Computed values

| Compound | Symmetry | Functional | Result |
|---|---|---|---|
| V$_{2}$TiGaO$_{6}$ | R3 | r2SCAN+U | maximum spin moment within an atomic sphere 2.00 Bohr magnetons |
| Sr6CaMn4O13 | P21 | r2SCAN+U | maximum spin moment within an atomic sphere 3.09 Bohr magnetons; mean spin-splitting energy over the uppermost 1 eV of the occupied bands 0.005 eV; avg. spin splitting (CBM to CBM + 1 eV) 0.004 eV; energy of the lowest competing magnetic order relative to the lowest altermagnetic order 0.9 meV per magnetic atom |
| LaCo2GaN | Cmcm | DFT-r2SCAN | maximum spin moment within an atomic sphere 1.34 Bohr magnetons; energy of the lowest competing magnetic order relative to the lowest altermagnetic order -85 meV per magnetic atom |
| Cu$_{2}$Sr$_{3}$O$_{4}$Cl$_{2}$ | I4/mmm | r2SCAN+U | maximum spin moment within an atomic sphere 0.56 Bohr magnetons |
| VNi$_{2}$Se$_{4}$ | C2/m | DFT-r2SCAN | maximum spin moment within an atomic sphere 1.54 Bohr magnetons |
| NpHO | R-3m | DFT-r2SCAN | maximum spin moment within an atomic sphere 3.22 Bohr magnetons |
| PuAuKSe$_{3}$ | Cmcm | r2SCAN+rVV10 | maximum spin moment within an atomic sphere 4.32 Bohr magnetons |
| Bi$_{2}$FeHf$_{6}$ | P-62m | DFT-r2SCAN | maximum spin moment within an atomic sphere 1.73 Bohr magnetons |